DFT results

Compound	Method	Remark	Electron Schottky barrier [eV]	Hole Schottky barrier [eV]
Pm-3m BaNbO<sub>3</sub>(110) on F-43m SiGe(110)	r2SCAN+rVV10 with HSE06 band edges	this method failed a lab check: a barrier's change between two metals on one substrate	0.89	0.11